Within r2SCAN+DMFT at 600 K with a fixed double counting, ordered Hf<sub>0.75</sub>Ti<sub>0.25</sub>C (Pm-3m, cubic) is found to have a DMFT magnetic-ion character of the band-edge states (lesser of the two edge values, 0 if there is no gap or a broad band defines it) of 0.00 %.
Within MS-B86bl, Mo<sub>17</sub>O<sub>47</sub> (P2/m, monoclinic) is found to have a DOS near E<sub>F</sub> (about ±0.4 eV) of 0.209 states/eV per atom.
Within r2SCAN+U, dwornikite (NiSO<sub>4</sub>·H<sub>2</sub>O) is found to have an rms vibrational amplitude of S in the a direction at 298 K of 0.068 Å, a root-mean-square displacement of sulfur atoms along b at 298 K of 0.075 Å, a √⟨u_c²⟩ of S at 298 K of 0.074 Å, an rms vibrational amplitude of O in the a direction at 298 K of 0.087 Å, a root-mean-square displacement of oxygen atoms along b at 298 K of 0.105 Å and a √⟨u_c²⟩ of O at 298 K of 0.104 Å.
AuSi (C2/m) was studied in r2SCAN meta-GGA, where its formation energy from the elements equals 0.0 eV/atom.
The (010) surface of NaAlF<sub>4</sub> (Cmcm, orthorhombic) (top layer Na, then 2 F) was studied in r2SCAN meta-GGA, where its surface energy equals 0.3 J/m^2.
Ga<sub>3</sub>Al<sub>3</sub>P<sub>4</sub>Sb<sub>2</sub> (P3m1, trigonal) was studied in HSE06 hybrid DFT, where its atomic volume equals 23 Å^3/atom.
Within r2SCAN meta-GGA, Ni<sub>2</sub>RhIr<sub>2</sub> (P-3m1, trigonal) is found to have a Ni 3d projected DOS at the Fermi level (states/eV per Ni atom) of 1.08, a Rh 4d projected DOS at the Fermi level (states/eV per Rh atom) of 1.18 and an Ir 5d projected DOS at the Fermi level (states/eV per Ir atom) of 0.89.
Ti2NbFe (P4/mmm) was studied in r2SCAN meta-GGA (remark: metallic, and in good metals electrons carry most of the heat), where its Pugh's ratio B/G equals 2.55, its longitudinal wave speed c<sub>L</sub> equals 5.62 km/s, its v<sub>t</sub> equals 2.85 km/s, its average sound speed v<sub>avg</sub> equals 3.20 km/s, its Debye temperature (Θ<sub>D</sub>) equals 383 K and its κ<sub>ph</sub>,min equals 1.0 W m-1 K-1.
Within r2SCAN meta-GGA, Ti<sub>4</sub>TaZn<sub>5</sub> (P4/mmm, tetragonal) is found to have a Ti spin moment magnitude (with SOC) of 0.79 Bohr magnetons.
NbW4Mo (C2/m) was studied in r2SCAN meta-GGA, where its ε″ (interband, 3 eV) equals 22 and its ε″ (interband, 5 eV) equals 23.
Within r2SCAN + spin-orbit coupling, Sb2Se3 (P21/m) (remark: The undoped crystal's own electrons and holes change the coefficient by 10 μV/K or more up to 10¹⁸ per cm³ at 600 K and up to 10¹⁹ at 900 K, and the second set's often at heavier doping and lower temperature too. Those values hang on the gap, and on giving electrons and holes the same relaxation time. r2SCAN usually makes a gap too narrow. HSE06 gives these bands a gap of 0.42 eV) is found to have a n<sub>i</sub>(300 K) of 3.3e+16 per cm³, a n<sub>i</sub>(600 K) of 1.2e+18 per cm³ and a n<sub>i</sub>(900 K) of 6.6e+18 per cm³.
Within TASK, scheelite-type ZrGeO<sub>4</sub> (-0.75% (001) biaxial strain) is found to have a calculated direct band gap of 5.617 eV.
Within r2SCANh, perovskite KTaO<sub>3</sub> (with r2SCAN cell and atomic positions) is found to have a calculated bandgap energy of 3.4 eV. In experiments on it, the band gap is 3.5 eV (n-type).
mullite-type Bi<sub>2</sub>Fe<sub>4</sub>O<sub>9</sub> (at a temperature of 600 K) was studied in r2SCAN+U, where its frequency ω at which the normalized cumulative κ<sub>L</sub> reaches 50% equals 38 cm-1 and its frequency ω at which the normalized cumulative κ<sub>L</sub> reaches 90% equals 256 cm-1.
La<sub>2</sub>Cu<sub>2</sub>O<sub>2</sub>SeS (P4mm, tetragonal) was studied in r2SCAN meta-GGA, where its conduction-band density-of-states effective mass equals 0.88 mₑ, its effective DOS N<sub>c</sub> (T = 300 K) equals 2.1e+19 per cm³, its energy distance from the lowest conduction band to the next equals 0.29 eV, its hole effective mass equals 0.99 mₑ, its m<sub>dh</sub>* equals 2.2 mₑ and its N<sub>v</sub> at room temperature equals 8.4e+19 per cm³.
WO<sub>2</sub>(SeO<sub>3</sub>) (Cc, monoclinic) was studied in r2SCAN meta-GGA, where its pressure derivative of the band gap equals -46.2 meV/GPa, its calculated volume deformation potential of the band gap a<sub>V</sub> equals 1.98 eV, its calculated slope of the minimum direct gap vs. ln(V/V<sub>0</sub>) equals 1.81 eV and its B equals 42.9 GPa.
Fe2CoGaN (P4/mmm) was studied in r2SCAN + spin-orbit coupling, where its orbital moment μ<sub>L</sub> of Co for spins parallel to the c axis equals 0.069 Bohr magnetons, its orbital moment μ<sub>L</sub> of Ga for spins parallel to the c axis equals -0.001 Bohr magnetons and its orbital moment μ<sub>L</sub> of N for spins parallel to the c axis equals 0.002 Bohr magnetons.
Within r2SCAN meta-GGA, Heusler Au2ZrIn (Fm-3m) is found to have a ⟨q<sub>Bader</sub>⟩(Au) of -1.13 e, a ⟨q<sub>Bader</sub>⟩(Zr) of 1.74 e and a ⟨q<sub>Bader</sub>⟩(In) of 0.52 e.
Within r2SCAN meta-GGA, Sr<sub>4</sub>Pd<sub>3</sub>Si (Pmm2, orthorhombic) is found to have an ω<sub>p</sub> of 2.79 eV, a √⟨v_F²⟩ of 4.43 ×10⁵ m/s, an electrical resistivity times electron MFP of 31.5 ×10⁻¹⁶ Ω m², a smallest principal plasma frequency of 1.38 eV, a max. plasma freq. of 3.87 eV and a resistivity scaling figure of merit ρλ for the best axis of 17.6 ×10⁻¹⁶ Ω m².
Within r2SCAN meta-GGA, VPt<sub>8</sub> (I4/mmm, tetragonal) (remark: without LO-TO splitting) is found to have a top zone-centre optical mode of 189 cm-1.
alpha-V<sub>2</sub>O<sub>5</sub> (Pmmn, orthorhombic) was studied in r2SCAN+rVV10, where its spontaneous polarization P<sub>s</sub> equals 0.0 μC/cm2.
BaCu5As3 (Cmcm) was studied in r2SCAN meta-GGA, where its ω<sub>p</sub> equals 3.39 eV, its √⟨v_F²⟩ equals 4.54 ×10⁵ m/s, its electrical resistivity times electron MFP equals 20.8 ×10⁻¹⁶ Ω m², its smallest principal plasma frequency equals 2.20 eV, its max. plasma freq. equals 4.30 eV and its resistivity scaling figure of merit ρλ for the best axis equals 13.2 ×10⁻¹⁶ Ω m².
K4HfSe4 (P42/nmc) was studied in r2SCAN+rVV10, where its equilibrium crystal shape (ECS) elongation equals 1.92, its degree of flatness of the equilibrium particle shape equals 1, its relative area of the most exposed facet family in the Wulff construction equals 73 %, its average surface energy of the equilibrium crystal shape equals 0.26 J/m^2, its 5 nm particle formation energy equals -1.418 eV/atom and its sphericity (Wulff construction) equals 0.83.
RbKCd<sub>2</sub>Cl<sub>6</sub> (Cmcm, orthorhombic) was studied in r2SCAN+rVV10, where its K quadrupolar coupling magnitude equals 2.01 MHz, its highest ν<sub>NQR</sub>(K) equals 1.01 MHz, its V<sub>zz</sub> at the Cd nucleus equals -11.3 ×10²¹ V/m² and its quadrupole asymmetry parameter for cadmium equals 0.99.